According to MACE-MPA-0 (machine-learned potential), AuBiOSe in #67 (same cell size and shape as AuBiOS) has a lowest zone-center optical phonon frequency (negative if imaginary) of 22.90 cm⁻¹.
According to r2SCAN, InGa3As2P2 in Amm2 has a lowest zone-center optical phonon frequency (negative if imaginary) of 52.56 cm⁻¹, a directionally averaged lattice thermal conductivity κL at 300 K of 26.04 W/(m·K) and a direction-averaged lattice contribution to the thermal conductivity at 300 K with every element isotopically pure of 26.43 W/(m·K).
According to PBEsol, BeAg2TiS4 in #121 (uniaxial [100] strain of -2%) has a lowest zone-center optical phonon frequency (negative if imaginary) of 44.57 cm⁻¹.
At the PBEsol level, Ti2Cr in #63 (pressure: 8 GPa) shows a lowest zone-center optical phonon frequency (negative if imaginary) of 115.2 cm⁻¹.
According to r2SCAN, CsH2N in Cm (+1% biaxial strain in the (100) plane) has a lowest zone-center optical phonon frequency (negative if imaginary) of 58.83 cm⁻¹, a relative permittivity εr (electronic contribution, averaged over directions) of 2.665 and a mean long-wavelength refractive index of 1.632.
According to r2SCAN, AlBN2 in P-4m2 (+1.5% biaxial strain in the (110) plane, other dimensions held) has a lowest zone-center optical phonon frequency (negative if imaginary) of 435.1 cm⁻¹.
At the PBEsol level, Ti3Mo2Co in #123 shows a lowest zone-center optical phonon frequency (negative if imaginary) of 77.95 cm⁻¹.
According to HSE06+D3, Br2ICl in #12 ((001) plane strained biaxially by -1.5%) has a lowest zone-center optical phonon frequency (negative if imaginary) of -74.74 cm⁻¹.